Simulation summary

Crystal	Space group	System	Functional	Remark	Result
CoRhGe	Pnma	double counting: fixed, bands: r2scan, kelvin: 600	r2SCAN+DMFT at 600 K with a fixed double counting	-	minimum of the magnetic-ion character at the VBM and at the CBM (DMFT, 0 if gapless or if the gap is set by a wide band) 0.00 %
MnTiN	P4/nmm	double counting: following, bands: pbesol, kelvin: 600	PBEsol+DMFT at 600 K	-	minimum of the magnetic-ion character at the VBM and at the CBM (DMFT, 0 if gapless or if the gap is set by a wide band) 0.00 %
Fe2Mn3SiC	Fd-3m	double counting: fixed, bands: r2scan, kelvin: 600	r2SCAN+DMFT at 600 K with a fixed double counting	-	minimum of the magnetic-ion character at the VBM and at the CBM (DMFT, 0 if gapless or if the gap is set by a wide band) 0.00 %
florenskyite (FeTiP)	-	double counting: fixed, bands: r2scan, kelvin: 600	r2SCAN+DMFT at 600 K with a fixed double counting	-	minimum of the magnetic-ion character at the VBM and at the CBM (DMFT, 0 if gapless or if the gap is set by a wide band) 0.00 %
Mn2LiN3	Cmc2_1	double counting: following, bands: pbesol, kelvin: 600	PBEsol+DMFT at 600 K	-	minimum of the magnetic-ion character at the VBM and at the CBM (DMFT, 0 if gapless or if the gap is set by a wide band) 0.00 %; DMFT average long-lived local moment per Mn atom 1.90 μ_B
Bi2Rh	P-1	-	r2SCAN+DMFT at 600 K with a fixed double counting	-	minimum of the magnetic-ion character at the VBM and at the CBM (DMFT, 0 if gapless or if the gap is set by a wide band) 0.00 %
AlMn6Nb2Ti3	P-3m1	double counting: fixed, bands: r2scan, kelvin: 600	r2SCAN+DMFT at 600 K with a fixed double counting	-	minimum of the magnetic-ion character at the VBM and at the CBM (DMFT, 0 if gapless or if the gap is set by a wide band) 0.00 %
Ga4Co9Nd	I4/mcm	u: 7.9, double counting: fixed, bands: r2scan, kelvin: 600	r2SCAN+DMFT at 600 K with U = 7.9 eV and a fixed double counting	4f levels left out	minimum of the magnetic-ion character at the VBM and at the CBM (DMFT, 0 if gapless or if the gap is set by a wide band) 0.00 %
Pd5V	I4_1/amd	u: 4.2, double counting: fixed, bands: pbesol, kelvin: 600	PBEsol+DMFT at 600 K with U = 4.2 eV and a fixed double counting	-	minimum of the magnetic-ion character at the VBM and at the CBM (DMFT, 0 if gapless or if the gap is set by a wide band) 0.00 %
Co7Ti	Fm-3m	j: 0.1, double counting: fixed, bands: pbesol, kelvin: 600	PBEsol+DMFT at 600 K with J = 0.1 eV and a fixed double counting	-	minimum of the magnetic-ion character at the VBM and at the CBM (DMFT, 0 if gapless or if the gap is set by a wide band) 0.00 %
strontium hexahydroxocuprate(II)	P2_1/c	double counting: following, kelvin: 600	r2SCAN+DMFT at 600 K	-	minimum of the magnetic-ion character at the VBM and at the CBM (DMFT, 0 if gapless or if the gap is set by a wide band) 40 %
FeAlB	Cmcm	double counting: fixed, bands: pbesol, kelvin: 600	PBEsol+DMFT at 600 K with a fixed double counting	-	minimum of the magnetic-ion character at the VBM and at the CBM (DMFT, 0 if gapless or if the gap is set by a wide band) 0.00 %
FeGdSi	P4/nmm	-	r2SCAN+DMFT at 600 K with a fixed double counting	-	minimum of the magnetic-ion character at the VBM and at the CBM (DMFT, 0 if gapless or if the gap is set by a wide band) 0.00 %; DMFT average long-lived local moment per Fe atom 1.03 μ_B
TcSrO3	Pnma	u: 2.5, j: 0.58, double counting: following, bands: r2scan, kelvin: 600	r2SCAN+DMFT at 600 K with U = 2.5 eV and J = 0.58 eV	-	minimum of the magnetic-ion character at the VBM and at the CBM (DMFT, 0 if gapless or if the gap is set by a wide band) 72 %
TaCr2AlC2	P63/mmc	double counting: fixed, bands: r2scan, kelvin: 600	r2SCAN+DMFT at 600 K with a fixed double counting	-	minimum of the magnetic-ion character at the VBM and at the CBM (DMFT, 0 if gapless or if the gap is set by a wide band) 0.00 %
Rh5Cr	Cmmm	-	PBEsol+DMFT at 600 K with a fixed double counting	-	minimum of the magnetic-ion character at the VBM and at the CBM (DMFT, 0 if gapless or if the gap is set by a wide band) 0.00 %; DMFT average long-lived local moment per Cr atom 1.43 μ_B
AlCoFe2	Immm	-	r2SCAN+DMFT at 600 K with a fixed double counting	-	minimum of the magnetic-ion character at the VBM and at the CBM (DMFT, 0 if gapless or if the gap is set by a wide band) 0.00 %; DMFT average long-lived local moment per Fe atom 1.71 μ_B
SnCo3Sc3Ge2	P-62m	double counting: fixed, kelvin: 600	PBEsol+DMFT at 600 K with a fixed double counting	-	minimum of the magnetic-ion character at the VBM and at the CBM (DMFT, 0 if gapless or if the gap is set by a wide band) 0.00 %
AlPdLa3S7	P6_3	u: 8.2, j: 0.93, double counting: following, bands: pbesol, kelvin: 600	PBEsol+DMFT at 600 K with U = 8.2 eV and J = 0.93 eV	-	minimum of the magnetic-ion character at the VBM and at the CBM (DMFT, 0 if gapless or if the gap is set by a wide band) 0.00 %
MnV11N6H2	Imm2	-	r2SCAN+DMFT at 600 K	-	minimum of the magnetic-ion character at the VBM and at the CBM (DMFT, 0 if gapless or if the gap is set by a wide band) 0.00 %
GaRu3FeMoTiGe	P4/nmm	double counting: fixed, bands: pbesol, kelvin: 600	PBEsol+DMFT at 600 K with a fixed double counting	-	minimum of the magnetic-ion character at the VBM and at the CBM (DMFT, 0 if gapless or if the gap is set by a wide band) 0.00 %
Mn8VHf3	P3m1	-	PBEsol+DMFT at 600 K with a fixed double counting	-	minimum of the magnetic-ion character at the VBM and at the CBM (DMFT, 0 if gapless or if the gap is set by a wide band) 0.00 %; DMFT average long-lived local moment per Mn atom 1.46 μ_B
SnCo2Sc6	Immm	-	PBEsol+DMFT at 600 K with a fixed double counting	-	minimum of the magnetic-ion character at the VBM and at the CBM (DMFT, 0 if gapless or if the gap is set by a wide band) 0.00 %
InCoSc2	P4/mmm	-	r2SCAN+DMFT at 600 K with a fixed double counting	-	minimum of the magnetic-ion character at the VBM and at the CBM (DMFT, 0 if gapless or if the gap is set by a wide band) 0.00 %
MoTiN2	Pmmn	-	r2SCAN+DMFT at 600 K	-	minimum of the magnetic-ion character at the VBM and at the CBM (DMFT, 0 if gapless or if the gap is set by a wide band) 0.00 %
NbBa2O4	I4/mmm	-	r2SCAN+DMFT at 600 K	-	minimum of the magnetic-ion character at the VBM and at the CBM (DMFT, 0 if gapless or if the gap is set by a wide band) 0.00 %
Na3Sr5Nb4V4O24	C2	double counting: fixed, bands: pbesol, kelvin: 600	PBEsol+DMFT at 600 K with a fixed double counting	-	minimum of the magnetic-ion character at the VBM and at the CBM (DMFT, 0 if gapless or if the gap is set by a wide band) 0.00 %
Mo2Nb2BaK3O12	Fdd2	double counting: following, bands: pbesol, kelvin: 600	PBEsol+DMFT at 600 K	-	minimum of the magnetic-ion character at the VBM and at the CBM (DMFT, 0 if gapless or if the gap is set by a wide band) 0.00 %
Ni2CoTi	Amm2	-	r2SCAN+DMFT at 600 K with a fixed double counting	-	minimum of the magnetic-ion character at the VBM and at the CBM (DMFT, 0 if gapless or if the gap is set by a wide band) 0.00 %; DMFT average long-lived local moment per Co atom 0.30 μ_B
Al3FeSc3Ge2	P-62m	-	r2SCAN+DMFT at 600 K with a fixed double counting	-	minimum of the magnetic-ion character at the VBM and at the CBM (DMFT, 0 if gapless or if the gap is set by a wide band) 0.00 %
Co5Si	P4/mmm	double counting: fixed, kelvin: 600	r2SCAN+DMFT at 600 K with a fixed double counting	-	minimum of the magnetic-ion character at the VBM and at the CBM (DMFT, 0 if gapless or if the gap is set by a wide band) 0.00 %
Mn6Ti3Sc3Ge4Si2	P-62m	double counting: fixed, bands: r2scan, kelvin: 600	r2SCAN+DMFT at 600 K with a fixed double counting	-	minimum of the magnetic-ion character at the VBM and at the CBM (DMFT, 0 if gapless or if the gap is set by a wide band) 0.00 %